Calculations on SnSi3C2Ge2 in Pmm2 with SCAN yield a volume of the conventional unit cell of 132.8 Å³ and a number of formula units Z of 1.

With PBEsol, we obtain for InGa3O6 in Cm a unit cell volume (20 atoms) of 228.7 Å³ and a volume per atom of 11.44 Å³.